{"compound": "HfO6Pb2Ti", "space_group": "I4mm, #107", "method": "HSE06", "cell volume [Å³]": 267.4, "number of formula units Z": 2}
{"compound": "GeRe2Si", "space_group": "P21, #4", "method": "HISS", "unit cell volume [Å³]": 110.5, "number of formula units Z": 2}
{"compound": "Hg2SeTe", "space_group": "R3m", "method": "PBEsol", "unit cell volume (hexagonal axes, 12 atoms) [Å³]": 381.4}
{"compound": "Sr2TeS", "space_group": "R-3m", "method": "r2SCAN", "cell volume (hexagonal axes) [Å³]": 388.1, "number of formula units Z": 3}
{"compound": "Dy2InTl5", "space_group": "I4/mmm, #139", "method": "r2SCAN", "unit cell volume [Å³]": 415.7, "number of atoms in the cell": 16}
{"compound": "Al3CuP2Te2", "space_group": "P-4m2, #115", "method": "PBEsol+U+SOC", "unit cell volume [Å³]": 188.6, "number of formula units Z": 1, "volume per atom [Å³]": 23.58}
{"compound": "AlBBiPd6", "space_group": "P-6, #174", "method": "r2SCAN", "conventional cell volume (9 atoms) [Å³]": 135.3, "volume per atom [Å³]": 15.04}
{"compound": "BaLaNi4Si2", "space_group": "P-6m2, #187", "method": "r2SCAN", "unit cell volume (Z = 1) [Å³]": 148.7}
{"compound": "Ge2Nb", "space_group": "Cmcm, #63", "method": "r2SCAN", "unit-cell volume [Å³]": 201.2, "number of atoms in the cell": 12}
{"compound": "BaO6SnTe", "space_group": "P312, #149", "method": "r2SCAN", "unit-cell volume [Å³]": 143.3, "number of atoms in the cell": 9, "volume per atom [Å³]": 15.92}
{"compound": "Ni2RuSi6", "space_group": "I4/mmm, #139", "method": "PBEsol", "unit-cell volume (18 atoms) [Å³]": 245.6}
{"compound": "AlNb2W12", "space_group": "I4/m, #87", "method": "SevenNet-l3i5 (machine-learned potential)", "unit cell volume [Å³]": 489.7, "number of formula units Z": 2}